Simulation summary

Calculations on CdI2-type hafnium(IV) sulfide with r2SCAN+rVV10 yield an elastic compliance sum S11 + S12 at 0 K of 5.69 1/TPa, a S13 at 0 K of -1.28 1/TPa and a S33 at 0 K of 29.0 1/TPa.